{"compound": "monoclinic HfO2", "system": "(Sn_Hf–V_O) defect complex", "method": "r2SCAN meta-GGA", "lowest calculated energy vs. the NN pair (charge +2, separation 3.57 Å) [eV]": 0.42, "lowest calculated energy vs. the NN pair (charge +2, separation 3.73 Å) [eV]": 0.37, "lowest calculated energy vs. the NN pair (charge +2, separation 3.92 Å) [eV]": 0.34, "lowest calculated energy vs. the NN pair (charge +2, separation 4.28 Å) [eV]": 0.31, "lowest calculated energy vs. the NN pair (charge +2, separation 4.52 Å) [eV]": 0.35, "lowest calculated energy vs. the NN pair (charge +2, separation 4.77 Å) [eV]": 0.35}
{"compound": "monoclinic ZrO2", "system": "(N_O–V_O) defect complex", "method": "r2SCAN meta-GGA", "lowest calculated energy vs. the NN pair (charge +1, separation 3.6 Å) [eV]": 0.46, "lowest calculated energy vs. the NN pair (charge +1, separation 4.04 Å) [eV]": 0.23, "lowest calculated energy vs. the NN pair (charge +1, separation 4.05 Å) [eV]": 0.42, "lowest calculated energy vs. the NN pair (charge +1, separation 4.2 Å) [eV]": 0.36, "lowest calculated energy vs. the NN pair (charge +1, separation 4.3 Å) [eV]": 0.18, "lowest calculated energy vs. the NN pair (charge +1, separation 4.64 Å) [eV]": 0.47}